Ruddlesden-Popper Sr₂HfO₄ was studied in DFT-r2SCAN, where its strongest infrared line wavenumber equals 615 cm⁻¹, its infrared intensity IIR of the strongest IR-active phonon equals 1766 km/mol, its sum of IR intensities equals 6558 km/mol and its highest longitudinal-optic (LO) polar mode frequency equals 735 cm⁻¹.

Within DFT-r2SCAN, hexagonal SrFe₃Ge₂ in P6₃/mmc is found to have a perceptual lightness L* of 74, a CIELAB a* of 5, a b* coordinate in CIELAB colour space of 6 and a C*ab of 8.

hexagonal Bi₂Ta₆O₁₉ in P6₃/mcm was studied in DFT-HSE06, where its calculated band gap with SOC equals 0.00 eV.

monoclinic Cu₂P₇ in C2/m was studied in r²SCAN+SOC (remark: The undoped crystal's own electrons and holes change the coefficient by 10 μV/K or more up to 10¹⁸ per cm³ at 900 K, and the second set's often at heavier doping and lower temperature too. Those values hang on the gap, and on giving electrons and holes the same relaxation time. r2SCAN usually makes a gap too narrow), where its thermoelectric power of the undoped crystal along its lowest-resistivity direction at 900 K equals 105 μV K⁻¹, its S (undoped, second-best conducting axis, 900 K) equals -83 μV K⁻¹, its Seebeck coefficient S of the undoped material at 600 K along the principal axis of lowest conductivity equals 238 μV K⁻¹ and its Seebeck coefficient S of the undoped material at 900 K along the principal axis of lowest conductivity equals 135 μV K⁻¹.

trigonal Ni₂IrSb₆ in P-31m was studied in DFT-r2SCAN, where its shortest Ni–Sb distance equals 2.53 Å and its shortest Ir–Sb distance equals 2.65 Å.

tetragonal Mg₃Zn₂Se₅ in I-4m2 was studied in PET-MAD-S 1.6 (machine-learned potential), where its formation enthalpy equals -1.22 eV per atom.

monoclinic SrV₂O₆ (strontium metavanadate) in C2/c was studied in DFT-r2SCAN, where its formation enthalpy equals -2.80 eV per atom.

Within MACE-MPA-0 (machine-learned potential), trigonal Ti₃Mn₃O in P-31m (superlattice with 2/2 periodicity) is found to have a bulk modulus B of 94 GPa.

Free carriers (electrons) in cubic Nb₃Sb₂Te₅ in I-43m was studied in HSE06+SOC, where its thermoelectric power (TEP) at 600 K with doping of 1e+18 per cubic centimetre equals -638 μV K⁻¹, its thermoelectric power (TEP) at 600 K with doping of 1e+19 per cubic centimetre equals -441 μV K⁻¹, its thermoelectric power (TEP) at 600 K with doping of 1e+20 per cubic centimetre equals -256 μV K⁻¹ and its thermoelectric power (TEP) at 600 K with doping of 1e+21 per cubic centimetre equals -92 μV K⁻¹.

Within r²SCAN+D3(BJ), trigonal ZnHgSe₂ in P3m1 (in the CdHgSe₂ lattice) (remark: doubtful: the gap is so narrow that the bands may be crossed or inverted) is found to have a calculated smallest valence-to-conduction band gap at the same k-point of 0.021 eV.

Within r²SCAN+rVV10 with HSE06 band edges, CuAu(101) on WO3(010) (monoclinic tungsten trioxide structure) is found to have an n-type barrier height of 0.09 eV.

Within r²SCAN+U, the random-alloy phase of Sr₀.₅Ba₁.₅Ti₆O₁₃ in C2/m is found to have a mixing energy of 0.7 meV per atom, a solid-solution interaction parameter W of 0.037 eV per shared site, a net spin magnetization of 0.00 μ_B/atom, a density of 4.63 g/cm3 and a volume in excess of the Vegard's law prediction of 0.0 %.

Within r²SCAN+U, trigonal CsCdUI₆ in P312 is found to have an E_above_hull of 31 meV per atom and a density of 4.36 g/cm3.

Within DFT-r2SCAN, tetragonal TmBi₂O₄Cl in P4/mmm (temp. 300 K) is found to have a cubic force at classical thermal amplitudes (% of harmonic) of 15, a % of heat-carrying phonon scattering from 4ph processes of 7 and a percentage contribution of tunneling to thermal conductivity of 4.

Within DFT-r2SCAN, CaMg2(PO4)2 in P-3 (at 300 K) is found to have a median MFP of heat-carrying phonons of 9.0 nm and a median vg of heat-carrying phonons of 3.0 km s⁻¹.

tetragonal YMg₃₀MnO₃₂ in P4/mmm was studied in r²SCAN+U, where its cell volume per atom equals 9.6 A^3/atom.

cubic PdO₂ (palladium dioxide) in Fd-3m was studied in DFT-r2SCAN, where its magnetic moment equals 0.00 μ_B/atom.

tetragonal Nb₃ZnIn₂ in P4/mmm was studied in DFT (LDA), where its calculated bandgap energy equals 0.00 eV.

Within DFT-HSE06, Mo vacancy in Mg3MoN4 in Pmn21 (remark: further charges may be stable) is found to have a (0/−) level relative to the valence band maximum of 3.48 eV, a (0/−) level's depth below the conduction band minimum of 0.78 eV, a (−/2−) level relative to the valence band maximum of 3.77 eV and a (−/2−) level's depth below the conduction band minimum of 0.49 eV.

Within DFT-r2SCAN, orthorhombic TmAcO₃ in Pnma (remark: 4f moments left out) is found to have a magnetic moment of 0.00 μ_B/atom.

monoclinic Ca₃Rh₄Ga₂ in C2/m was studied in DFT-r2SCAN, where its absorptive part of the interband relative permittivity at 3 eV equals 11 and its absorptive part of the interband relative permittivity at 5 eV equals 4.0.

SnO₂-In₂O₃-Ga₂O₃ glass (molar ratio 75:16.2:8.8) was studied in r²SCAN+rVV10 (remark: a learned potential made the glass; this method failed its lab check; its conductivities tend to be low), where its diffuson thermal conductivity (Allen-Feldman) at 300 K equals 0.820 W/mK and its thermal diffusivity coefficient at 300 K equals 0.329 mm²/s.

Within r²SCAN with HSE06 band edges, K on Ba's site in BaZrF6 in Cmme (remark: further charges may be stable) is found to have a full width at half maximum of the emission band at 300 K for electron capture at charge 0 of 1.07 eV.

orthorhombic CuGe₂P₃ in Imm2 was studied in DFT-r2SCAN, where its absorptive part of the interband relative permittivity at 3 eV equals 16 and its absorptive part of the interband relative permittivity at 5 eV equals 16.

cubic ScZrRuIr in F-43m was studied in DFT-r2SCAN, where its formation enthalpy equals -0.93 eV per atom.

Within HSE06+SOC, positive charge carriers (holes) in tetragonal Cu₂InGaS₄ in I-42m is found to have a thermoelectric power (TEP) at 600 K with doping of 1e+18 per cubic centimetre of 679 μV K⁻¹, a thermoelectric power (TEP) at 600 K with doping of 1e+19 per cubic centimetre of 481 μV K⁻¹, a thermoelectric power (TEP) at 600 K with doping of 1e+20 per cubic centimetre of 288 μV K⁻¹ and a thermoelectric power (TEP) at 600 K with doping of 1e+21 per cubic centimetre of 122 μV K⁻¹.

Within DFT-r2SCAN, the TaIr–6H-SiC(000-1) interface is found to have an interface energy per unit area of 1.24 J/m2.

Within PBEsol+U, As substituting for P in MgCrP2O7 in C2 (25% As) is found to have a M_tot per cell of 8 Bohr magnetons and a largest atomic spin magnetic moment of 3.841 Bohr magnetons.

Within DFT-r2SCAN, monoclinic B₃AsO₆ in C2 (temp. 300 K) is found to have a lattice thermal conductivity (κl) along [100] of 5.6 W/mK, a lattice thermal conductivity along [010] of 2.7 W/mK and a lattice thermal conductivity along [001] of 3.2 W/mK.

cubic MgRhCuZn in F-43m was studied in DFT-r2SCAN, where its absorption cross section per particle volume (C_abs/V) for a small sphere immersed in water, 400 to 700 nm equals 26 μm²/μm³ and its absorption cross section per particle volume (C_abs/V) for a small sphere immersed in water, 700 to 1350 nm equals 5.6 μm²/μm³.

cubic Sr₆AlFeO₂ in Fm-3m (-0.5% uniaxial deformation along [111]) was studied in DFT-HSE06, where its magnetic moment equals 0.11 μ_B/atom.

tetragonal SrCaF₄ in P4/mmm was studied in DFT-r2SCAN, where its largest normal-mode wavenumber at the simulation cell's Brillouin-zone center equals 384.6 cm⁻¹ and its energy relative to the composition-weighted average of CaF₂ and SrF₂ in their Fm-3m forms equals 16.16 meV per atom.